{"formula": "monoclinic strontium manganese nickel germanide SrMnNiGe2", "sg": "C2", "xc": "r2SCAN", "remark": "another spin order may be lower", "magnetic moment per formula unit [μB]": 3.90}
{"formula": "cubic gadolinium copper germanide Gd6Cu16Ge7", "sg": "Fm-3m", "xc": "PBE+U", "remark": "another spin order may be lower", "magnetic moment per formula unit [μB]": 28.77}
{"formula": "tetragonal lutetium cobalt manganese silicide LuCoMnSi2", "sg": "I-4m2", "xc": "r2SCAN+rVV10", "magnetic moment [μB per formula unit]": 3.34}
{"formula": "orthorhombic Hf(SO4)(SeO3)", "sg": "Pmn21", "xc": "r2SCAN", "magnetic moment [μB/formula unit]": 0.00}
{"formula": "orthorhombic potassium strontium uranium oxide KSr2UO5", "sg": "Immm", "xc": "r2SCAN+U", "total magnetic moment [μB/formula unit]": 0.00}
{"formula": "Cs4Li2Cu5AlF24", "sg": "P2/m", "xc": "r2SCAN+U", "remark": "the magnetic order is undecided", "total magnetic moment per formula unit [μB]": 0.00}
{"formula": "orthorhombic potassium rhodium telluride K2RhTe2", "sg": "Immm", "xc": "r2SCAN", "remark": "the magnetic order is undecided", "magnetic moment [μB per formula unit]": 1.0}
{"formula": "La2Np3O8Se", "sg": "P-3m1", "xc": "r2SCAN+U", "remark": "the magnetic order is undecided", "net moment per formula unit [μB]": 9.00}